Crystal; Symmetry; System; Method; Remark; Result
intermetallic Au4Zn2Ga; Cmcm, No. 63; -; DFT (r2SCAN); -; "average Au Bader charge -0.50 e; average Zn Bader charge 0.64 e; average Ga Bader charge 0.70 e"
ZnGeAsP; Cc, No. 9; -; DFT (r2SCAN); -; mass-specific isochoric heat capacity at 298 K 0.370 J g⁻¹ K⁻¹
Fe3Si (triiron silicide); P6_3/mmc, No. 194; -; DFT (r2SCAN); -; "stiffness matrix element C11 267 GPa; stiffness matrix element C12 138 GPa; stiffness matrix element C13 87.6 GPa; stiffness matrix element C33 350 GPa; stiffness matrix element C44 37.0 GPa"
silver cobalt titanium selenide (Ag2Co2TiSe6); P-31m, No. 162; -; PBEsol+DMFT; -; "largest persistent d-electron local moment in the paramagnet 0.072 μB; largest instantaneous d-electron local moment 1.475 μB"
D019 Mn3Ga; P6_3/mmc, No. 194; dilute solid solution of hafnium; DFT (r2SCAN); "it replaces Mn; with a chemical potential of -0.08 eV for the replaced atom"; solution energy referenced to the solute's elemental chemical potential 0.10 eV
Ba6Zn2HgIn3; Immm; -; mBEEF; -; density of states within about 0.4 eV of the Fermi energy 0.752 states/eV per atom
silver palladium neptunium oxide (AgPdNpO6); C2/c, No. 15; -; DFT (r2SCAN); -; "saturation magnetisation μ_0M_s 0.18 T; DOS spin polarization at EF 19 %"
Ba4MgSi2N6; Fddd, No. 70; C atom occupying a N lattice site, Wyckoff site 16f, x = 0.12, y = 0.51, z = 0.12; DD-RSH-CAM; -; "(+1/0) charge transition level above the VBM 0.49 eV; (+1/0) charge transition level below the CBM 2.56 eV; (0/−1) charge transition level above the VBM 1.50 eV; (0/−1) charge transition level below the CBM 1.55 eV"